Cl6 Hg1 Na1 Pa1 in P-31c, #163 / r2SCAN+rVV10 / volume 37 Å³/atom
InGaSe (10.4% In) in P6_3/mmc, #194, disordered solid solution / r2SCAN+rVV10 / volume 25 Å³/atom